According to r2SCAN meta-GGA, CuInTiS3 (P21/m) has a magnitude of the In quadrupole coupling constant of 64.0 MHz, a highest-frequency In NQR line of 10.3 MHz, a titanium electric field gradient (V_zz) of -2.87 ×10²¹ V/m², a (V_xx − V_yy)/V_zz at the Ti site of 0.23, a magnitude of the Ti quadrupole coupling constant of 17.1 MHz and a highest-frequency Ti NQR line of 3.65 MHz.
At the r2SCAN+U level, hexagonal Cs2NaFeF6 (at 300 K) shows a median mean free path of heat-carrying phonons of 19 nm, a median group velocity of heat-carrying phonons of 1.9 km/s and a median relaxation time τ of the heat carriers of 7.9 ps.
According to r2SCAN+U, CdV2(P2O7)2 (P-1) (at 300 K) has a phonon frequency at which cumulative κ_lat reaches 50% of the total of 102 cm⁻¹ and a phonon frequency at which cumulative κ_lat reaches 90% of the total of 360 cm⁻¹.
At the r2SCAN meta-GGA level, LaGaWO6 (#13) shows a computed minimum vertical gap between the valence and conduction bands of 3.57 eV.
According to r2SCAN meta-GGA, MnRhIr6 (#123) has a resistivity × MFP, worst axis of 13.4 ×10⁻¹⁶ Ω m².
At the r2SCAN+rVV10 level, a Rh (100) contact to 1L-SnO (remark: the sheet didn't stay whole) shows an unrelaxed work of adhesion of 2.67 J m-2, a vertical distance between the monolayer and the surface of 2.06 Å, a WF of the contact of 5.20 eV and a change in E_vac after adding the 2D layer of -0.652 eV.
According to r2SCAN+rVV10, K2YNpS4 (P2/m) has a magnetisation μ_0M of 0.22 T.
According to r2SCAN+rVV10, P6/mmm CoSn(20-21) on Fm-3m Al(111) has a work of interfacial separation of 2.42 J m-2, a minimum distance across the interface d_min of 2.34 Å and a contact potential V_c of 0.602 eV.